We ran r2SCAN+rVV10 on orthorhombic SbSc2Y [Cmcm, #63] and found that its field gradient Vzz (Y) is -4.30 ×10²¹ V/m², its field gradient's asymmetry (Y) is 0.04, its field gradient Vzz (Sb) is 1.52 ×10²¹ V/m², its field gradient's asymmetry (Sb) is 0.60, its quadrupole coupling size (Sb) is 19.9 MHz and its highest NQR line (Sb) is 5.63 MHz.

When triclinic GeNa4O4 [P-1, #2] is calculated with r²SCAN, the field gradient Vzz (Ge) is -2.90 ×10²¹ V/m², the field gradient's asymmetry (Ge) is 0.27, the quadrupole coupling size (Ge) is 13.7 MHz and the highest NQR line (Ge) is 2.27 MHz.

When AgSbF6 [P-31c] is calculated with r²SCAN, the field gradient Vzz (Ag) is -2.28 ×10²¹ V/m², the field gradient's asymmetry (Ag) is 0.00, the field gradient Vzz (Sb) is -1.01 ×10²¹ V/m², the field gradient's asymmetry (Sb) is 0.00, the quadrupole coupling size (Sb) is 13.3 MHz and the highest NQR line (Sb) is 3.98 MHz.

We ran r²SCAN on tetragonal MoSi2Zr2 [P4/mbm, #127] and found that its field gradient Vzz (Zr) is 3.85 ×10²¹ V/m², its field gradient's asymmetry (Zr) is 0.94, its quadrupole coupling size (Zr) is 16.4 MHz, its highest NQR line (Zr) is 4.37 MHz, its field gradient Vzz (Mo) is 4.48 ×10²¹ V/m² and its field gradient's asymmetry (Mo) is 0.00.

When monoclinic B2BiO6Sr [C2/c, #15] is calculated with r²SCAN, the field gradient Vzz (Sr) is -2.99 ×10²¹ V/m², the field gradient's asymmetry (Sr) is 0.50, the quadrupole coupling size (Sr) is 22.0 MHz, the highest NQR line (Sr) is 3.60 MHz, the field gradient Vzz (Bi) is 3.93 ×10²¹ V/m² and the field gradient's asymmetry (Bi) is 0.92.

When orthorhombic Ba2BiPd2 [Immm, #71] is calculated with r2SCAN+rVV10, the field gradient Vzz (Ba) is 8.46 ×10²¹ V/m², the field gradient's asymmetry (Ba) is 0.49, the quadrupole coupling size (Ba) is 48.3 MHz, the highest NQR line (Ba) is 25.1 MHz, the field gradient Vzz (Pd) is 12.9 ×10²¹ V/m² and the field gradient's asymmetry (Pd) is 0.22.

When Pb2VOF6 [C2/c] is calculated with r2SCAN+U, the field gradient Vzz (V) is 6.47 ×10²¹ V/m², the field gradient's asymmetry (V) is 0.13, the quadrupole coupling size (V) is 8.14 MHz, the highest NQR line (V) is 1.74 MHz, the field gradient Vzz (O) is 1.38 ×10²¹ V/m² and the field gradient's asymmetry (O) is 0.36.

We ran r2SCAN+rVV10 on monoclinic CsGeLiP2 [C2/m, #12] and found that its field gradient Vzz (Cs) is 12.5 ×10²¹ V/m², its field gradient's asymmetry (Cs) is 0.25, its quadrupole coupling size (Cs) is 1.04 MHz, its highest NQR line (Cs) is 0.221 MHz, its field gradient Vzz (Li) is -0.088 ×10²¹ V/m² and its field gradient's asymmetry (Li) is 0.37.

When triclinic C11H12CuMoN2O9P2 [P-1, #2] is calculated with r2SCAN+rVV10, the field gradient Vzz (Cu) is -10.1 ×10²¹ V/m², the field gradient's asymmetry (Cu) is 0.06, the quadrupole coupling size (Cu) is 53.8 MHz, the highest NQR line (Cu) is 26.9 MHz, the field gradient Vzz (Mo) is -7.59 ×10²¹ V/m² and the field gradient's asymmetry (Mo) is 0.48.

When YZr2Rh [Immm] is calculated with r²SCAN, the field gradient Vzz (Y) is 5.73 ×10²¹ V/m², the field gradient's asymmetry (Y) is 0.98, the field gradient Vzz (Zr) is 7.56 ×10²¹ V/m², the field gradient's asymmetry (Zr) is 0.76, the quadrupole coupling size (Zr) is 32.2 MHz and the highest NQR line (Zr) is 8.86 MHz.

We ran r²SCAN on orthorhombic Ag10BaLa [Pmmm, #47] and found that its field gradient Vzz (Ba) is 10.1 ×10²¹ V/m², its field gradient's asymmetry (Ba) is 0.13, its quadrupole coupling size (Ba) is 57.8 MHz, its highest NQR line (Ba) is 29.0 MHz, its field gradient Vzz (La) is 8.57 ×10²¹ V/m² and its field gradient's asymmetry (La) is 0.23.

We ran r2SCAN+rVV10 on monoclinic CaCdCsI5 [C2/c, #15] and found that its field gradient Vzz (Cs) is 5.53 ×10²¹ V/m², its field gradient's asymmetry (Cs) is 0.19, its quadrupole coupling size (Cs) is 0.458 MHz, its highest NQR line (Cs) is 0.098 MHz, its field gradient Vzz (Ca) is -2.19 ×10²¹ V/m² and its field gradient's asymmetry (Ca) is 0.32.

We ran r²SCAN on Li4Y3USe8 [R-3m] and found that its field gradient Vzz (Y) is 0.71 ×10²¹ V/m² and its field gradient's asymmetry (Y) is 0.45.

We ran r²SCAN on rhombohedral B2Ba2MgS6 [R-3m, #166] and found that its field gradient Vzz (S) is -9.10 ×10²¹ V/m², its field gradient's asymmetry (S) is 0.93, its quadrupole coupling size (S) is 15.3 MHz and its highest NQR line (S) is 8.67 MHz.

When monoclinic Ba2BiPSn [P21/m, #11] is calculated with r2SCAN+rVV10, the field gradient Vzz (Sn) is -14.4 ×10²¹ V/m², the field gradient's asymmetry (Sn) is 0.56, the field gradient Vzz (Bi) is -60.8 ×10²¹ V/m², the field gradient's asymmetry (Bi) is 0.48, the quadrupole coupling size (Bi) is 620 MHz and the highest NQR line (Bi) is 101 MHz.

When rhombohedral PtSe [R-3m, #166] is calculated with r2SCAN+rVV10, the field gradient Vzz (Se) is -8.09 ×10²¹ V/m² and the field gradient's asymmetry (Se) is 0.00.

When Na4Ag3BaF12 [Im-3] is calculated with r²SCAN, the field gradient Vzz (Ba) is 0.00 ×10²¹ V/m², the field gradient Vzz (F) is 10.2 ×10²¹ V/m² and the field gradient's asymmetry (F) is 0.04.

When trigonal Ba2Bi6Pd [P-3m1, #164] is calculated with r2SCAN+rVV10, the field gradient Vzz (Ba) is 2.82 ×10²¹ V/m², the field gradient's asymmetry (Ba) is 0.00, the quadrupole coupling size (Ba) is 16.1 MHz, the highest NQR line (Ba) is 8.06 MHz, the field gradient Vzz (Pd) is -1.42 ×10²¹ V/m² and the field gradient's asymmetry (Pd) is 0.00.

We ran r2SCAN+U on Li4AlCr3O8 [P2/m] and found that its field gradient Vzz (Al) is 0.37 ×10²¹ V/m², its field gradient's asymmetry (Al) is 0.51, its quadrupole coupling size (Al) is 1.29 MHz and its highest NQR line (Al) is 0.371 MHz.

We ran r²SCAN on CaZn4Ga3 [P4/mmm] and found that its field gradient Vzz (Ca) is 1.23 ×10²¹ V/m², its field gradient's asymmetry (Ca) is 0.00, its quadrupole coupling size (Ca) is 1.21 MHz, its highest NQR line (Ca) is 0.260 MHz, its field gradient Vzz (Zn) is -1.00 ×10²¹ V/m² and its field gradient's asymmetry (Zn) is 0.74.

We ran r²SCAN on monoclinic F5HgZr [P21/c, #14] and found that its field gradient Vzz (Zr) is -5.80 ×10²¹ V/m², its field gradient's asymmetry (Zr) is 0.55, its quadrupole coupling size (Zr) is 24.7 MHz and its highest NQR line (Zr) is 7.04 MHz.

We ran r2SCAN+rVV10 on tetragonal AsBaRu [P4/nmm, #129] and found that its field gradient Vzz (Ba) is -11.6 ×10²¹ V/m², its field gradient's asymmetry (Ba) is 0.00, its quadrupole coupling size (Ba) is 66.1 MHz, its highest NQR line (Ba) is 33.1 MHz, its field gradient Vzz (Ru) is 3.31 ×10²¹ V/m² and its field gradient's asymmetry (Ru) is 0.00.

We ran r²SCAN on monoclinic AgAuPt2 [C2/m, #12] and found that its field gradient Vzz (Ag) is 4.53 ×10²¹ V/m² and its field gradient's asymmetry (Ag) is 0.12.

When monoclinic CSc4Se [C2/c, #15] is calculated with r²SCAN, the field gradient Vzz (C) is -0.40 ×10²¹ V/m², the field gradient's asymmetry (C) is 0.22, the field gradient Vzz (Se) is -2.71 ×10²¹ V/m² and the field gradient's asymmetry (Se) is 0.44.

When La2Ir4ZnGa3 [P-4m2] is calculated with r²SCAN, the field gradient Vzz (La) is -0.67 ×10²¹ V/m², the quadrupole coupling size (La) is 3.36 MHz, the highest NQR line (La) is 0.669 MHz, the field gradient Vzz (Zn) is 0.42 ×10²¹ V/m² and the field gradient's asymmetry (Zn) is 0.00.

We ran r²SCAN on Rh2InSi2 [I4/mmm] and found that its field gradient Vzz (Si) is -2.64 ×10²¹ V/m² and its field gradient's asymmetry (Si) is 0.00.

When monoclinic Ag2LiS4U [P2/m, #10] is calculated with r²SCAN, the field gradient Vzz (Li) is 0.03 ×10²¹ V/m², the field gradient's asymmetry (Li) is 0.46, the quadrupole coupling size (Li) is 0.029 MHz and the highest NQR line (Li) is 0.015 MHz.

When triclinic C28H28CuN2O8 [P-1, #2] is calculated with r2SCAN+rVV10, the field gradient Vzz (N) is -5.68 ×10²¹ V/m², the field gradient's asymmetry (N) is 0.06, the quadrupole coupling size (N) is 2.81 MHz, the highest NQR line (N) is 2.15 MHz, the field gradient Vzz (Cu) is -11.3 ×10²¹ V/m² and the field gradient's asymmetry (Cu) is 0.19.

We ran r2SCAN+rVV10 on monoclinic BrCu2HgI3 [Cm, #8] and found that its field gradient Vzz (Cu) is 0.41 ×10²¹ V/m², its field gradient's asymmetry (Cu) is 0.97, its quadrupole coupling size (Cu) is 2.19 MHz, its highest NQR line (Cu) is 1.26 MHz, its field gradient Vzz (Br) is -19.4 ×10²¹ V/m² and its field gradient's asymmetry (Br) is 0.49.

When CsAg(SeO4)2 [C2/m] is calculated with r²SCAN, the field gradient Vzz (Cs) is 9.95 ×10²¹ V/m², the field gradient's asymmetry (Cs) is 0.07, the quadrupole coupling size (Cs) is 0.826 MHz, the highest NQR line (Cs) is 0.177 MHz, the field gradient Vzz (Ag) is -9.73 ×10²¹ V/m² and the field gradient's asymmetry (Ag) is 0.10.

We ran r²SCAN on hexagonal Ca4H14Mg3 [P-62m, #189] and found that its field gradient Vzz (Mg) is 1.91 ×10²¹ V/m², its field gradient's asymmetry (Mg) is 0.18, its quadrupole coupling size (Mg) is 9.19 MHz and its highest NQR line (Mg) is 2.74 MHz.

We ran r²SCAN on La2Mg3Ni2Al [Cm] and found that its field gradient Vzz (Al) is 1.33 ×10²¹ V/m², its field gradient's asymmetry (Al) is 0.07, its quadrupole coupling size (Al) is 4.73 MHz and its highest NQR line (Al) is 1.42 MHz.